{"compound": "Sc3SnN", "space_group": "Pm-3m, #221", "method": "r2SCAN, for the best-conducting or the mean polarisation", "remark": "above a zero of ε1 at 0.67 eV that is too damped to count", "first plasmon energy Ep (best-conducting or mean polarisation) [eV]": 14.83}
{"compound": "LiAl4", "space_group": "I4/m, #87", "method": "r2SCAN, for the best-conducting or the mean polarisation", "first plasmon energy Ep (best-conducting or mean polarisation) [eV]": 14.98}
{"compound": "2H-NbS2", "space_group": "P63/mmc", "method": "r2SCAN, for the best-conducting or the mean polarisation", "first plasmon energy Ep (best-conducting or mean polarisation) [eV]": 0.96}
{"compound": "Ta4GeB", "space_group": "P4/mcc", "method": "r2SCAN, for the best-conducting or the mean polarisation", "remark": "above a zero of ε1 at 0.94 eV that is too damped to count", "first plasmon energy Ep (best-conducting or mean polarisation) [eV]": 21.90}
{"compound": "Ta4AlC3 MAX phase", "method": "r2SCAN, for the best-conducting or the mean polarisation", "remark": "above a zero of ε1 at 1.07 eV that is too damped to count", "first plasmon energy Ep (best-conducting or mean polarisation) [eV]": 22.97}
{"compound": "TaNb3S8", "space_group": "P-6m2", "method": "r2SCAN, for the best-conducting or the mean polarisation", "remark": "above a zero of ε1 at 1.00 eV that is too damped to count", "first plasmon energy Ep (best-conducting or mean polarisation) [eV]": 21.67}
{"compound": "hexagonal Mn3Ge", "space_group": "P63/mmc, #194", "method": "r2SCAN, for the best-conducting or the mean polarisation", "remark": "above a zero of ε1 at 0.39 eV that is too damped to count", "first plasmon energy Ep (best-conducting or mean polarisation) [eV]": 16.85}